Simulation summary

Formula & Space group & Functional & Mean atomic volume [A^3/atom] \\
\hline
MoFeCoSi & F-43m, no. 216 & r²SCAN & 12.0 \\